Zr2TiGa2 [P4/mbm] by PBEsol+DMFT → Sommerfeld coefficient γ 26.700 mJ/(mol K²)
Zr3Ru2NiGa3 [P-62m] by PBEsol+DMFT → Sommerfeld coefficient γ 16.272 mJ/(mol K²)
monoclinic Ti₁₀CdIn [C2/m], -3% [100] uniaxial strain by PBEsol+DMFT → Sommerfeld coefficient γ 57.61 mJ/(mol K²)
PdS2 [Pnnm] by PBEsol+DMFT → Sommerfeld coefficient γ 4.308 mJ/(mol K²)
orthorhombic RhAgCu₅Al [Pmm2], +2.25% [010]/[001] shear strain by PBEsol+DMFT → Sommerfeld coefficient γ 7.848 mJ/(mol K²)
tetragonal WTiO₄ [I4₁md] by PBEsol+DMFT → Sommerfeld coefficient γ 8.322 mJ/(mol K²)
cubic PtNi₇ [Fm-3m] by PBEsol+DMFT → Sommerfeld coefficient γ 145.76 mJ/(mol K²)
tetragonal Ru₃Zn [P4/mmm] by PBEsol+DMFT → Sommerfeld coefficient γ 13.988 mJ/(mol K²)
tetragonal Ti₂NbCu₆Al₃ [P4/mmm], (001)-plane biaxial strain: -1.5% by PBEsol+DMFT → Sommerfeld coefficient γ 26.58 mJ/(mol K²)
CrNi5 [Cmmm] by PBEsol+DMFT → Sommerfeld coefficient γ 43.608 mJ/(mol K²)
rhombohedral HfCoGe₂Si₂ [R3m] by PBEsol+DMFT → Sommerfeld coefficient γ 3.942 mJ/(mol K²)
CaNbO3 [Pnma], (100) surface, 8.5 Å film by PBEsol+DMFT → Sommerfeld coefficient γ 10.515 mJ/(mol K²)
TiSe [P-6m2] by PBEsol+DMFT → Sommerfeld coefficient γ 1.008 mJ/(mol K²)
hexagonal Ti₄GeB₂P [P-6m2] by PBEsol+DMFT → Sommerfeld coefficient γ 9.432 mJ/(mol K²)
monoclinic V₅S₈ [C2/m], (100)-plane biaxial strain: +1% by PBEsol+DMFT → Sommerfeld coefficient γ 73.92 mJ/(mol K²)
SnTiSSe3 [Pm] by PBEsol+DMFT → Sommerfeld coefficient γ 3.144 mJ/(mol K²)